Simulation summary

* AgCu₂Pd (P4/mmm): DFT (r2SCAN) lowest zone-centre optic mode frequency (negative when imaginary) 110.9 1/cm
* β-AlIn0.25Ga0.75O3/β-Ga2O3 on β-Ga2O3(001): a dielectric-dependent hybrid with spin–orbit coupling conduction band step from β-AlIn₀.₂₅Ga₀.₇₅O₃ to β-Ga₂O₃ -0.528 eV, computed Eg(β-AlIn₀.₂₅Ga₀.₇₅O₃) 5.706 eV, computed Eg(β-Ga₂O₃) 5.041 eV
* Mg2BrCl3 (R-3m), Ni on Mg's site, site 9e at 0.5 0 0: r2SCAN+rVV10 with HSE06 band edges zero-phonon line for hole capture in charge state -1 4.66 eV, reorganization energy for hole capture by the q = -1 defect 0.89 eV, average phonon energy for hole capture in charge state -1 24 meV, lower bound on the Huang–Rhys factor S for hole capture in charge state -1 36.6, classical energy barrier for hole capture by multiphonon emission at charge -1 4.01 eV, emission peak energy for radiative hole capture in charge state -1 3.77 eV
* BS₃Y₄ (Cmmm): DFT (r2SCAN) CIELAB lightness L* 61, CIE a* 8, color parameter b* 14, C*ab 16